| Compound | Symmetry | Case | Method | Result |
|---|---|---|---|---|
| B2 Co2 Nb1 | Cmc2<sub>1</sub> | - | r2SCAN | largest spin magnetic moment in an atom-centered sphere 0.70 μB |
| Co1 K2 N6 Na1 O12 | Fm-3 | - | r²SCAN+U | mean atomic volume 12 Å³/atom |
| Cs1 Na1 O4 Os1 | I-4 | +1% uniaxial strain along [001] | HSE06 | unit-cell parameter a 6.418 Å; unit cell dimension c 8.197 Å; density 4.034 g/cm³; nearest-neighbor distance averaged over all atoms 2.067 Å; shortest bond length from O to its first coordination sphere 1.779 Å; longest O–X distance (X = first-shell neighbor) 1.779 Å |
| L12 MnPt3 | Pm-3m | -1.6% biaxial strain in the (110) plane | r2SCAN | wavenumber of the lowest-lying optical phonon at the Brillouin zone centre (negative if imaginary) 117.4 cm⁻¹ |